Computed values

film of fcc Pt(111) on hexagonal Ti2InN(0001), lattice match 2 | r²SCAN+rVV10 | work of separation W_sep: 6.14 J/m2 | smallest cross-interface atomic separation: 2.43 Å | interfacial contact potential: 0.937 eV
interface between Cu3Au(111) and β-silicon nitride-type Si3N4(0001) | r²SCAN+rVV10 (remark: this method failed its lab check) | work of separation W_sep: 1.00 J/m2 | min(W_sep, 2γ_metal): 1.00 J/m2 | contact angle: 113 deg